DFT results

compound; space group; functional; result
Ba3Rh2Bi4; C2/m; r²SCAN+rVV10; "states at the Fermi level per eV per atom of its element (Ba 5d) 0.31; states at the Fermi level per eV per atom of its element (Rh 4d) 0.73; states at the Fermi level per eV per atom of its element (Bi 6s) 0.022; states at the Fermi level per eV per atom of its element (Bi 6p) 0.34"
Fe2RhPd2Pt; Pmc21; r²SCAN; "states at the Fermi level per eV per atom of its element (Fe 3d) 0.52; states at the Fermi level per eV per atom of its element (Rh 4d) 0.48; states at the Fermi level per eV per atom of its element (Pd 4d) 0.27; states at the Fermi level per eV per atom of its element (Pt 5d) 0.22"
CaCr4S8; R-3m, #166; r²SCAN; "states at the Fermi level per eV per atom of its element (Ca 3d) 0.024; states at the Fermi level per eV per atom of its element (Cr 3d) 0.60; states at the Fermi level per eV per atom of its element (S 3p) 0.42"
ZrNi2Ga2; P4/nmm, #129; r²SCAN; "states at the Fermi level per eV per atom of its element (Zr 4d) 1.10; states at the Fermi level per eV per atom of its element (Ni 3d) 0.54; states at the Fermi level per eV per atom of its element (Ga 4s) 0.022; states at the Fermi level per eV per atom of its element (Ga 4p) 0.29"
NbFe4Pt; F-43m; r²SCAN; "states at the Fermi level per eV per atom of its element (Nb 4d) 0.53; states at the Fermi level per eV per atom of its element (Fe 3d) 0.28; states at the Fermi level per eV per atom of its element (Pt 5d) 0.13"
YMg2Al; F-43m; r²SCAN; "states at the Fermi level per eV per atom of its element (Y 4d) 0.51; states at the Fermi level per eV per atom of its element (Al 3p) 0.13"
Sc4FePd; C2/c; r²SCAN; "states at the Fermi level per eV per atom of its element (Sc 3d) 0.66; states at the Fermi level per eV per atom of its element (Fe 3d) 0.57; states at the Fermi level per eV per atom of its element (Pd 4d) 0.12"
La3RhPd2In2Sn; Amm2, #38; r²SCAN; "states at the Fermi level per eV per atom of its element (Sn 5s) 0.025; states at the Fermi level per eV per atom of its element (Sn 5p) 0.61"
MnIr2Ga4; R-3m, #166; r²SCAN; "states at the Fermi level per eV per atom of its element (Mn 3d) 0.35; states at the Fermi level per eV per atom of its element (Ir 5d) 0.28; states at the Fermi level per eV per atom of its element (Ga 4s) 0.031; states at the Fermi level per eV per atom of its element (Ga 4p) 0.15"
Ag3CrS4; Pmn21, #31; r²SCAN; "states at the Fermi level per eV per atom of its element (Ag 4d) 0.18; states at the Fermi level per eV per atom of its element (Cr 3d) 1.01; states at the Fermi level per eV per atom of its element (S 3p) 0.45"
Ta2Nb3W2; C2/m; r²SCAN; "states at the Fermi level per eV per atom of its element (Ta 5d) 0.94; states at the Fermi level per eV per atom of its element (Nb 4d) 0.94; states at the Fermi level per eV per atom of its element (W 5d) 0.65"
La2Rh4GaAs3; P-4m2, #115; r²SCAN; states at the Fermi level per eV per atom of its element (As 4p) 0.37